Calculated properties

With PBE0, we obtain for a Ge monovacancy next to F at the O position in rutile GeO2 (remark: F_O–v_Ge(+1) can rearrange into a lower defect; the host may rearrange around F_O–v_Ge(+1); F_O–v_Ge can rearrange into a lower defect; v_Ge(0) can rearrange into a lower defect; the host may rearrange around v_Ge(0); v_Ge can rearrange into a lower defect) a binding energy Eb ((F_O–V_Ge)[+] from F_O[+] + V_Ge[0], > 0 is attractive) of 1.33 eV.
With HSE06 hybrid DFT, we obtain for an O monovacancy next to Zr at the Y position in bixbyite Y2O3 a binding energy Eb (Fermi level at the host's own trapped hole's level, > 0 is attractive) of -0.47 eV, a binding energy Eb (Fermi level in the middle of the gap, > 0 is attractive) of -0.47 eV, a binding energy Eb (Fermi level at the conduction band minimum, > 0 is attractive) of 0.17 eV and a binding energy Eb (neutral defects, > 0 is attractive) of 0.33 eV.
With PBE0, we obtain for La on Zr's site next to Y on Zr's site in HfZrO4 [Pc] (an ordered alloy) a binding energy Eb ((La_Zr–Y_Zr)[0] from La_Zr[0] + Y_Zr[0], > 0 is attractive) of 0.67 eV and a binding energy Eb ((La_Zr–Y_Zr)[2−] from La_Zr[−] + Y_Zr[−], > 0 is attractive) of -0.15 eV.
With r2SCAN meta-GGA, we obtain for a F interstitial defect next to Ca at the Zr position in monoclinic ZrO2 [P2_1/c] (remark: Ca_Zr–F_i can rearrange into a lower defect; F_i can rearrange into a lower defect) a binding energy Eb ((Ca_Zr–F_i)[3−] from Ca_Zr[2−] + F_i[−], > 0 is attractive) of 0.12 eV.
Calculations on Zn at the Al position next to Ca at the Al position in w-AlN with HSE06 hybrid DFT yield a binding energy Eb ((Ca_Al–Zn_Al)[+] from Ca_Al[+] + Zn_Al[0], > 0 is attractive) of 0.36 eV, a binding energy Eb ((Ca_Al–Zn_Al)[0] from Ca_Al[0] + Zn_Al[0], > 0 is attractive) of 0.41 eV, a binding energy Eb ((Ca_Al–Zn_Al)[−] from Ca_Al[0] + Zn_Al[−], > 0 is attractive) of 0.41 eV and a binding energy Eb ((Ca_Al–Zn_Al)[2−] from Ca_Al[−] + Zn_Al[−], > 0 is attractive) of -0.54 eV.
With HSE06 hybrid DFT, we obtain for a H interstitial defect next to F at the O position in theta-Al2O3 a binding energy Eb ((F_O–H_i)[2+] from F_O[+] + H_i[+], > 0 is attractive) of -0.47 eV, a binding energy Eb ((F_O–H_i)[0] from F_O[+] + H_i[−], > 0 is attractive) of 0.95 eV and a binding energy Eb ((F_O–H_i)[2−] from F_O[−] + H_i[−], > 0 is attractive) of 0.03 eV.
Calculations on a Si monovacancy next to an O monovacancy in tetragonal HfSiO4 [I4_1/amd] with PBE0 (remark: the host may rearrange around v_O–v_Si(+1); v_O–v_Si can rearrange into a lower defect; v_Si can rearrange into a lower defect) yield a binding energy Eb ((V_O–V_Si)[+] from V_O[2+] + V_Si[−], > 0 is attractive) of 4.39 eV.
With r2SCAN meta-GGA, we obtain for F at the O position next to Ca at the Hf position in monoclinic HfO2 a binding energy Eb ((Ca_Hf–F_O)[−] from Ca_Hf[2−] + F_O[+], > 0 is attractive) of 0.99 eV.